At the r2SCAN shifted to the HSE06 gap level, triclinic Tm3CuO6 in P-1, No. 2 shows a 589 nm refractive index along an indicatrix axis inclined at 36° to a of 1.99, a refractive index (589 nm, 28° from c) of 2.52 and a n(589 nm) at 18° from the b axis of 2.62.
According to r2SCAN+U shifted to the HSE06 gap, Ni6OF11 in Amm2 has an index of refraction for a-polarized light (589 nm) of 1.67, a b-axis refractive index at 589 nm of 1.57 and an index of refraction for c-polarized light (589 nm) of 1.70.
According to r2SCAN+rVV10 shifted to the HSE06 gap, C7H5LaO7S in P-1 has a n(589 nm) at 24° from the b axis of 1.62, a 589 nm refractive index along an indicatrix axis inclined at 28° to a of 1.90 and a n(589 nm) nearly ⊥ ab of 1.99.
According to r2SCAN+U+rVV10 shifted to the HSE06 gap, monoclinic FePtBr6 in C2/c, No. 15 has a n(589 nm) nearly ⊥ ab of 2.81, a b-axis refractive index at 589 nm of 2.86 and a 589 nm refractive index along an indicatrix axis inclined at 10° to a of 2.89.
At the r2SCAN+rVV10 shifted to the HSE06 gap level, monoclinic KCdGeBr5 in C2/c, No. 15 shows a b-axis refractive index at 589 nm of 2.08, a refractive index nearly perpendicular to (100) at a wavelength of 589 nm of 2.09 and a refractive index (589 nm, 3° from c) of 2.26.
According to r2SCAN+rVV10 shifted to the HSE06 gap, K10O3I4 in I4/mmm has a refractive index for 589 nm light polarised normal to the c axis of 1.77 and an index of refraction for c-polarized light (589 nm) of 1.78.
According to r2SCAN+U shifted to the HSE06 gap, orthorhombic RaCe2VO5 in Immm, No. 71 has an index of refraction for a-polarized light (589 nm) of 2.52, a b-axis refractive index at 589 nm of 2.29 and an index of refraction for c-polarized light (589 nm) of 2.78.
At the r2SCAN+U shifted to the HSE06 gap level, O3-NaCrO2 shows a refractive index for 589 nm light polarised normal to the c axis of 2.03 and an index of refraction for c-polarized light (589 nm) of 1.87.
According to r2SCAN+rVV10 shifted to the HSE06 gap, triclinic C7H12N6 in P-1, No. 2 has a n(589 nm) at 32° from the b axis of 1.60, a 589 nm refractive index along an indicatrix axis inclined at 31° to a of 1.89 and a refractive index (589 nm, 22° from c) of 2.20.
According to r2SCAN shifted to the HSE06 gap, monoclinic LaAcO2(O2) in Cm, No. 8 has a refractive index (589 nm, 46° from c) of 1.93, a b-axis refractive index at 589 nm of 1.93 and a 589 nm refractive index along an indicatrix axis inclined at 39° to a of 2.02.
At the r2SCAN+rVV10 shifted to the HSE06 gap level, monoclinic Cs3NbBr7 in Cm, No. 8 shows a 589 nm refractive index along an indicatrix axis inclined at 30° to a of 1.85, a b-axis refractive index at 589 nm of 1.86 and a refractive index (589 nm, 50° from c) of 1.92.
At the r2SCAN shifted to the HSE06 gap level, triclinic PbBiF5 in P1, No. 1 shows a 589 nm refractive index along an indicatrix axis inclined at 60° to a of 1.85, a n(589 nm) at 27° from the b axis of 1.86 and a refractive index (589 nm, 4° from c) of 1.88.